Simulation summary

When holes in TlBr2 in Pnna is calculated with HSE06 with spin–orbit coupling, the max. power factor/τ (T = 300 K) is 7.4 ×10¹⁰ W/(m K² s), the max. power factor/τ (T = 600 K) is 9.9 ×10¹⁰ W/(m K² s) and the max. power factor/τ (T = 900 K) is 9.7 ×10¹⁰ W/(m K² s).
When yavapaiite-type SrGeP2O8 in C2/m is calculated with r2SCAN with spin–orbit coupling, the energy separation of the spin-split valence bands is 0.00 meV, the spin-splitting parameter α of the valence band is 0.00 eV Å, the conduction-band spin splitting is 0.00 meV and the k-linear conduction-band spin-splitting coefficient is 0.00 eV Å.
When Pm-3m SrTiO3(100) on Fm-3m CaO(100) is calculated with r2SCAN+rVV10, the work of separation is 1.04 J m⁻², the shortest interfacial contact distance is 1.96 Å and the interface dipole (ID) is 2.17 eV.
When RbGa3Se2O6F6 in P63mc is calculated with r²SCAN, the gravimetric heat capacity at constant volume (298 K) is 0.534 J g⁻¹ K⁻¹.
We ran HSE on Cr7Ge in Pm-3 and found that its min. optical phonon freq. at Γ (imag. as negative) is 149.0 cm⁻¹.
We ran r2SCAN+rVV10 on the 121Sb Mössbauer spectrum of VSbO2F6 in P-1 and found that its δ_IS (Sb, rel. to InSb) is 9.51 mm/s, its Mössbauer quadrupole coupling of antimony is -3.58 mm/s, its EFG tensor eigenvalue V_zz for Sb is 8.16 ×10²¹ V/m² and its EFG asymmetry parameter η at the Sb site is 0.41.
When Al2Cu2Pd2TiZr in P-4m2 is calculated with SevenNet-l3i5 (machine-learned potential), the atomic volume is 15.3 Å³ per atom.
When TaLaON2 perovskite in Imma is calculated with r2SCAN+rVV10, the atomic volume is 13.1 Å³ per atom.
When Ta2Ti4SnPb in C2 is calculated with HSE, the calculated E_g is 0.00 eV.
We ran r2SCAN+rVV10, averaged at 300 K on CsHgNO3Cl2 in P63/mmc (remark: or more) and found that its ⟨m_h*⟩ is 50.00 mₑ.
We ran r²SCAN on SrPbO2H2Br2 in Cm and found that its elastic modulus c46 is -0.1 GPa.
We ran r2SCAN+rVV10 on W2CsO6F in C2 and found that its E_f is -2.52 eV per atom.
We ran r2SCAN+rVV10 on NiHf3Se6 in P63cm and found that its incompressibility is 59 GPa.
When Ta2FeCoPd4 in Cmmm is calculated with GGA-PBEsol, the min. optical phonon freq. at Γ (imag. as negative) is 73.18 cm⁻¹.
When a selenium monovacancy in In2TeSe4 in I4/m (at the chemical potential limit most favorable to the defect) is calculated with r2SCAN+rVV10 with HSE06 band edges (remark: further charges may be stable), the formation energy E_f of the defect with charge +2 for a Fermi level at the top of the valence band is 0.65 eV, the formation energy E_f of the defect with charge +1 for a Fermi level at the top of the valence band is 1.85 eV, the formation energy E_f of the defect with charge 0 for a Fermi level at the top of the valence band is 1.69 eV, the formation energy E_f of the defect with charge -1 for a Fermi level at the top of the valence band is 3.45 eV and the formation energy E_f of the defect with charge -2 for a Fermi level at the top of the valence band is 5.11 eV.
We ran r2SCAN+rVV10 on MoW2Se2S4 in P3m1 and found that its Bader volume averaged over W sites is 13.3 Å3, its Bader volume averaged over Mo sites is 12.6 Å3, its Bader volume averaged over Se sites is 24.2 Å3 and its Bader volume averaged over S sites is 21.9 Å3.
We ran r²SCAN on Al3Ir2Sr in Cmcm and found that its EFG tensor eigenvalue V_zz for Sr is -5.09 ×10²¹ V/m², its EFG asymmetry parameter η at the Sr site is 0.55, its modulus of the strontium nuclear quadrupole coupling e²Qq/h is 37.6 MHz and its frequency of the uppermost Sr NQR line is 6.11 MHz.
We ran GGA-PBEsol on SrC2-II in C2/c and found that its mean electronic dielectric constant ε_∞ is 3.701 and its directionally averaged long-wavelength refractive index is 1.924.
When Bi2Pd4Ca3As2 in P-3m1 is calculated with r²SCAN, the Bader volume averaged over Ca sites is 13.4 Å3, the Bader volume averaged over Pd sites is 23.5 Å3, the Bader volume averaged over Bi sites is 28.2 Å3 and the Bader volume averaged over As sites is 25.3 Å3.
We ran r²SCAN on Ag3MgLa2 in P-3m1 and found that its N_5d(E_F) of La in states/(eV·La atom) is 1.35, its N_4f(E_F) of La in states/(eV·La atom) is 0.12 and its N_4d(E_F) of Ag in states/(eV·Ag atom) is 0.062.
We ran r²SCAN on ZrOS in P213 (temp. 600 K) and found that its median phonon mean free path for heat conduction is 15 nm, its median v_g of heat-carrying phonons is 3.0 km s⁻¹ and its thermal-conductivity-weighted median phonon lifetime is 5.1 ps.
When Sc4MnLiS8 in Cm is calculated with HSE, the calculated E_g is 0.94 eV.
We ran SevenNet-0 (machine-learned potential) on RhNa2O2F in P-3m1 and found that its min. optical phonon freq. at Γ (imag. as negative) is 76.79 cm⁻¹.
We ran PBEsol+DMFT at 600 K with a fixed double counting, paramagnetic on Ga3ZnFe2Ge2 in P21/c (double counting: fixed, kelvin: 600) and found that its DMFT spectral gap in the paramagnetic state is 0.0 eV, its DMFT mass enhancement is 1.40, its Sommerfeld coefficient γ per formula unit from DMFT is 22.5 mJ/(mol K²), its largest long-time local moment (z component, paramagnetic DMFT) is 0.30 Bohr magnetons and its largest single-axis instantaneous local moment from dynamical mean-field theory is 1.67 Bohr magnetons.